Calculated properties

Formula, Space group, System, Functional, Remark, Result
Ta on amorphous Al2O3, -, -, DFT (r2SCAN), a learned potential made the glass, "Φm,vac (separated metal slab) 3.926 eV; W_sep (unrelaxed) 3.137 J/m²"
SrAu3Si, "I4mm, tetragonal", -, DFT (r2SCAN), "metallic, and in good metals electrons carry most of the heat", B/G ratio 4.51; longitudinal acoustic velocity 3.27 km s⁻¹; transverse sound velocity 1.35 km s⁻¹; average speed of sound 1.53 km s⁻¹; characteristic Debye temperature Θ 164 K; minimum lattice thermal conductivity 0.43 W/m-K
wurtzite indium arsenide, "P63mc, hexagonal", "Mg dopant on an In site, in the growth that favours it most", r2SCAN+rVV10 with HSE06 band edges, -, defect formation energy E^f for a mid-gap Fermi level 0.53 eV
C18H12N2O, "Pc, monoclinic", -, r2SCAN+rVV10, -, average QTAIM atomic volume of C 10.3 Å^3; average QTAIM atomic volume of H 6.3 Å^3; average QTAIM atomic volume of O 17.3 Å^3; average QTAIM atomic volume of N 13.6 Å^3